Calculated properties

1. SnCaLiN (space group I4mm): DFT (r2SCAN) wavelength of the dip in reflectivity 520 nm, reflectivity at the dip 28 %
2. Sn3Cu2 (space group P6_3/mmc): DFT (r2SCAN) wavelength of the dip in reflectivity 440 nm, reflectivity at the dip 70 %